Simulation summary

When C$_{12}$H$_{12}$NaO$_{12}$Yb (space group C222$_1$, #20) is calculated with r2SCAN+rVV10, the site-resolved magnetic moment (Yb) is 0.95 μB.
We ran DFT-r2SCAN on K3YbV2O8 (space group P-3m1) and found that its site-resolved magnetic moment (Yb) is 0.94 μB.
When WO(PO$_4$) (space group Pna2$_1$, #33) is calculated with r2SCAN+U, the site-resolved magnetic moment (W) is 0.41 μB.
We ran DFT-r2SCAN on CeAuIn (space group P-62m) and found that its site-resolved magnetic moment (Ce) is 1.04 μB.
When Ba2AlSi (space group P21/m) is calculated with DFT-r2SCAN, the site-resolved magnetic moment (Al) is 0.09 μB.
We ran r2SCAN+rVV10 on Fr$_2$NpCl$_6$ (space group Fm-3m, #225) and found that its site-resolved magnetic moment (Np) is 2.86 μB.
We ran DFT-r2SCAN on CrTiN$_2$ (space group R-3m, #166) and found that its site-resolved magnetic moment (Cr) is 2.23 μB and its site-resolved magnetic moment (Ti) is -0.40 μB.
When Gd$_5$Rh$_3$ (space group P6$_3$/mcm, #193) is calculated with DFT-r2SCAN, the site-resolved magnetic moment (Rh) is -0.16 μB.